First-principles data

## As1 Hg2 I2 Li1 (space group I-42d, No. 122)
r²SCAN+rVV10 results
calculated minimum direct energy gap: 1.14 eV

## Eu2CuBe3Ge4 (europium copper beryllium germanide) (space group P-4m2, No. 115)
DFT-PBE results
formation energy: -0.36 eV/atom

## Ba2CuO2Cl (space group R-3m), +1% uniaxial strain along [0001]
PET-MAD-S 1.6 (machine-learned potential) results
ΔE vs. the undeformed cell: 0.378 meV atom⁻¹
uniaxial stress σ (positive in tension): 0.481 GPa

## Pa2MoOs3Al8 intermetallic (space group Cmcm, No. 63)
DFT-r2SCAN results
net magnetization: 0.00 μ_B/atom